Calculated properties

Sb2AsSe2 (C2/m), at 300 K; r²SCAN+rVV10; κL: 1.8 W/m·K; phonon thermal conductivity of the isotopically pure crystal: 1.9 W/m·K; κL at 100 nm grain size: 1.4 W/m·K; phononic thermal diffusivity: 1.2 mm²/s; constant-volume heat capacity: 1.50 MJ/(m³ K); heat-capacity-weighted anharmonic phonon linewidth as a percentage of frequency: 3.2
monoclinic FeO10P2Ti2 (P21/c), temperature: 600 K; r²SCAN+U; lattice contribution to the thermal conductivity along a within one grain of size 100 nm: 2.1 W/m·K; lattice thermal conductivity along the b axis within a single 100 nm grain: 2.1 W/m·K; lattice thermal conductivity κL of an individual 100 nm crystallite along the c axis: 2.0 W/m·K
anti-Ruddlesden-Popper Ca4OSb2; HSE06 with spin–orbit coupling; σ/τ at zero doping and T = 900 K: 0.0010 ×10¹⁸ per Ω m s
Zn2Ga (I4/mmm); DFT-r2SCAN; reflectance at a wavelength of 450 nm: 83 %; reflectance at a wavelength of 550 nm: 72 %; reflectance at a wavelength of 633 nm: 66 %; reflectance at a wavelength of 650 nm: 66 %
Sr2MgAg3Al4 (P-4m2); DFT-r2SCAN; plasma frequency: 5.38 eV; root-mean-square Fermi velocity: 6.92 ×10⁵ m/s; resistivity–mean free path product (ρλ): 12.2 ×10⁻¹⁶ Ω m²; smallest intraband plasma frequency: 4.49 eV; maximum Drude plasma frequency: 5.77 eV; product of resistivity and electron mean free path along the most favourable axis: 10.3 ×10⁻¹⁶ Ω m²
orthorhombic Nb3Ti7 (Immm); DFT-r2SCAN; average Bader charge of Ti: 0.63 e; average Bader charge of Nb: -1.47 e
tetragonal Ga3LaNi (I4mm); DFT-r2SCAN; 11 component of the elastic stiffness tensor in Voigt notation: 160 GPa; 12 component of the elastic stiffness tensor in Voigt notation: 39.9 GPa; 13 component of the elastic stiffness tensor in Voigt notation: 71.2 GPa; 33 component of the elastic stiffness tensor in Voigt notation: 145 GPa; 44 component of the elastic stiffness tensor in Voigt notation: 53.0 GPa; 66 component of the elastic stiffness tensor in Voigt notation: 47.2 GPa
SrTiO3 (Imma), O vacancy, site 8g at 0.25 0.51 0.25, in the growth that favours it most; r²SCAN with HSE06 band edges (remark: further charges may be stable; By its imaginary polar vibration the perfect crystal would distort at 0 K, and these numbers are for the undistorted form); defect formation energy of the +2 charge state for EF at the valence band edge: -6.45 eV; defect formation energy of the +1 charge state for EF at the valence band edge: -3.07 eV; defect formation energy of the 0 charge state for EF at the valence band edge: 0.32 eV